Simulation summary

With r2SCAN, we obtain for a statistically disordered mixed crystal of ScS₀.₂₃₃P₀.₇₆₇ in Fm-3m, cubic a mean separation between nearest-neighbor scandium and sulfur atoms of 2.68 angstrom and a mean separation between nearest-neighbor scandium and phosphorus atoms of 2.64 angstrom.
With r2SCAN+U, we obtain for a random alloy of SrV0.25Ru0.75O3 in Pm-3m a mean separation between nearest-neighbor vanadium and oxygen atoms of 1.94 angstrom and a mean separation between nearest-neighbor ruthenium and oxygen atoms of 1.98 angstrom.
Calculations on a statistically disordered mixed crystal of Cu₀.₂₅₄Au₀.₇₄₆ in Fm-3m, cubic with r2SCAN yield an average Cu–Cu nearest-neighbor distance of 2.81 angstrom, a mean separation between nearest-neighbor copper and gold atoms of 2.79 angstrom and an average Au–Au nearest-neighbor distance of 2.88 angstrom.
With r2SCAN, we obtain for a statistically disordered mixed crystal of Ti₂AlC₀.₇₅N₀.₂₅ in P6₃/mmc, hexagonal a mean separation between nearest-neighbor titanium and carbon atoms of 2.10 angstrom and a mean separation between nearest-neighbor titanium and nitrogen atoms of 2.08 angstrom.
Calculations on a statistically disordered mixed crystal of Cu₁.₅Ag₁.₅PSe₄ in Pmn2₁, orthorhombic with r2SCAN yield a mean separation between nearest-neighbor copper and selenium atoms of 2.43 angstrom and a mean separation between nearest-neighbor silver and selenium atoms of 2.64 angstrom.
With r2SCAN, we obtain for a random alloy of Ba0.743Ca0.257F2 in Fm-3m a mean separation between nearest-neighbor barium and fluorine atoms of 2.66 angstrom and a mean separation between nearest-neighbor calcium and fluorine atoms of 2.46 angstrom.
Calculations on a statistically disordered mixed crystal of Ni₂Si₀.₃₇₅Ge₀.₆₂₅O₄ in Fd-3m, cubic with r2SCAN+U yield a mean separation between nearest-neighbor silicon and oxygen atoms of 1.66 angstrom and a mean separation between nearest-neighbor germanium and oxygen atoms of 1.78 angstrom.
With r2SCAN, we obtain for a statistically disordered mixed crystal of Cu₂Cd₀.₃₃₃Zn₀.₆₆₇GeSe₄ in I-42m, tetragonal a mean separation between nearest-neighbor cadmium and selenium atoms of 2.65 angstrom and a mean separation between nearest-neighbor zinc and selenium atoms of 2.48 angstrom.
Calculations on a random alloy of Ni0.938Zn0.062O in Fm-3m with r2SCAN+U yield a mean separation between nearest-neighbor nickel and oxygen atoms of 2.09 angstrom and a mean separation between nearest-neighbor zinc and oxygen atoms of 2.11 angstrom.
Calculations on a statistically disordered mixed crystal of CaV₀.₁₂₅Sn₀.₈₇₅O₃ in Pnma, orthorhombic with r2SCAN+U yield a mean separation between nearest-neighbor vanadium and oxygen atoms of 1.97 angstrom and a mean separation between nearest-neighbor tin and oxygen atoms of 2.06 angstrom.
Calculations on a statistically disordered mixed crystal of Sr₀.₇₅Ba₀.₂₅WO₄ in I4₁/a, tetragonal with r2SCAN yield a mean separation between nearest-neighbor strontium and oxygen atoms of 2.62 angstrom and a mean separation between nearest-neighbor barium and oxygen atoms of 2.72 angstrom.